The point defect Vac_O in HZO (HfZrO₄) (space group Cmmm, No. 65) (on the 4j site with fractional coordinates 0, 0.19, 0.5) was studied in HSE06 (remark: further charges may be stable), where its FWHM at room temperature of the luminescence from hole capture by a centre of charge +1 equals 0.67 eV.
The point defect Nb_Te in cesium tellurium iodide (Cs₂TeI₆) (space group Fm-3m, No. 225) was studied in r2SCAN+rVV10 with HSE06 band edges, where its photoluminescence linewidth at room temperature for recombination of a conduction-band electron with the defect in charge state +1 equals 0.27 eV.
Within r2SCAN with HSE06 band edges, the point defect B_Ge in Ca₇LiGe₃H₃ (space group Pnma, No. 62) (Wyckoff site 4c, atomic coordinates 0.39, 0.25, 0.42) is found to have a FWHM at room temperature of the luminescence from hole capture by a centre of charge -1 of 0.25 eV.
Within r2SCAN with HSE06 band edges, the point defect Li_Mg in ZnMg₅O₆ (space group C2/m, No. 12) (4g site at (0, 0.33, 0)) (remark: further charges may be stable) is found to have a photoluminescence linewidth at room temperature for recombination of a conduction-band electron with the defect in charge state 0 of 0.66 eV.